DFT results

## CsInBiH (No. 156)
PET-MAD-S 1.6 (machine-learned potential) results
unit cell volume: 132.6 Å³
number of atoms in the cell: 4

## Pt2Ni3TiAl6 (Amm2)
r2SCAN meta-GGA results
unit cell volume (24 atoms): 322.2 Å³

## B3 zinc oxide
HSE06 hybrid DFT results
unit cell volume: 95.44 Å³
number of formula units Z: 4

## Mn<sub>2</sub>CoAl (No. 216)
r2SCAN meta-GGA results
unit cell volume: 198.9 Å³
number of formula units Z: 4
volume per atom: 12.43 Å³

## MgVBr<sub>4</sub> (No. 10)
rVV10 results
unit cell volume: 157.5 Å³
number of formula units Z: 1

## Ag<sub>2</sub>ZnI<sub>4</sub> (silver tetraiodozincate) (No. 111)
TM results
unit cell volume: 242.4 Å³
number of formula units Z: 1
volume per atom: 34.63 Å³

## double perovskite Ba<sub>2</sub>ScNbO<sub>6</sub> (No. 225)
r2SCAN meta-GGA results
unit cell volume (Z = 4): 559.2 Å³

## Na<sub>2</sub>LiInCl<sub>6</sub> (No. 146)
r²SCAN+D3(BJ)-ATM results
unit cell volume (hexagonal axes, Z = 3): 732.7 Å³

## AuCuHgSiS4 (I-4)
TM results
unit cell volume (Z = 2): 323.7 Å³

## Ca<sub>6</sub>Te<sub>2</sub>Se<sub>3</sub> (No. 12)
DFT (PBEsol) results
unit cell volume (Z = 2): 644.7 Å³

## Ba<sub>2</sub>InSn<sub>3</sub> (No. 69)
r2SCAN meta-GGA results
unit cell volume: 1722 Å³
number of formula units Z: 8

## CdMn<sub>3</sub>Te<sub>4</sub> (No. 164)
PET-OMat-S (machine-learned potential) results
remark: not the ground state
unit cell volume: 198.6 Å³
number of formula units Z: 1

## spinel zinc orthostannate
SevenNet-l3i5 (machine-learned potential) results
unit cell volume: 674.9 Å³
number of formula units Z: 8

## NeTl2Ca3O4 (P-3m1)
r²SCAN+rVV10 results
unit cell volume: 175.6 Å³
number of formula units Z: 1
volume per atom: 17.56 Å³

## MgHgSe2 (Pmn21)
r²SCAN+SOC results
unit cell volume: 221.5 Å³
number of formula units Z: 2

## Y<sub>2</sub>Sc<sub>2</sub>GaN<sub>5</sub> (No. 160)
SevenNet-l3i5 (machine-learned potential) results
unit cell volume (hexagonal axes): 375.3 Å³
number of formula units Z: 3

## AgAuO2 (Pmna)
r2SCAN meta-GGA results
unit cell volume: 117.3 Å³
number of atoms in the cell: 8

## W7Rh2Sn (P4/mmm)
DFT (PBE) results
unit cell volume: 163.7 Å³
number of atoms in the cell: 10
volume per atom: 16.37 Å³

## Cs3Ho3PuS8 (R-3m)
r²SCAN+rVV10 results
unit cell volume (hexagonal axes, Z = 3): 1350 Å³

## K<sub>4</sub>Mg<sub>3</sub>H<sub>10</sub> (No. 139)
r²SCAN+rVV10 results
unit cell volume: 465.5 Å³
number of formula units Z: 2
volume per atom: 13.69 Å³

## CsCl-type LiAg (Pm-3m)
PBE+D3(BJ) results
unit cell volume (Z = 1): 29.22 Å³

## Ni<sub>5</sub>CoCu<sub>4</sub>Bi<sub>2</sub> (No. 8)
MACE-MPA-0 (machine-learned potential) results
unit cell volume: 335.1 Å³
number of atoms in the cell: 24

## YIr<sub>4</sub>In (No. 216)
GAM results
unit cell volume: 426.1 Å³
number of atoms in the cell: 24
volume per atom: 17.76 Å³

## AgCa8N4 (I4/m)
r2SCAN meta-GGA results
unit cell volume: 558.5 Å³
number of atoms in the cell: 26

## MgIn<sub>2</sub>Se<sub>4</sub> (magnesium indium selenide) (No. 111)
PET-OMat-S (machine-learned potential) results
unit cell volume (Z = 1): 207.1 Å³

## AlF<sub>3</sub> (aluminum fluoride) (No. 191)
r2SCAN meta-GGA results
unit cell volume: 283.7 Å³
number of atoms in the cell: 24
volume per atom: 11.82 Å³

## ε1-copper germanide (No. 59)
DFT (PBE) results
unit cell volume: 104.1 Å³
number of atoms in the cell: 8

## CdZr2Al (P4/mmm)
r2SCAN meta-GGA results
unit cell volume (Z = 1): 80.92 Å³
volume per atom: 20.23 Å³

## α-PbBiVO<sub>5</sub>
r2SCAN meta-GGA results
unit cell volume: 258.6 Å³
number of formula units Z: 2
volume per atom: 16.16 Å³

## Cs3NbPo4 (I-43m)
r²SCAN+rVV10 results
unit cell volume: 783.8 Å³
number of formula units Z: 2

## MgSn2P2 (R-3m)
PET-MAD-S 1.6 (machine-learned potential) results
unit cell volume (hexagonal axes): 338.4 Å³
number of atoms in the cell: 15
volume per atom: 22.56 Å³

## Ca<sub>2</sub>Rh<sub>3</sub>Ir (No. 166)
r²SCAN+rVV10 results
unit cell volume (hexagonal axes, Z = 3): 314.1 Å³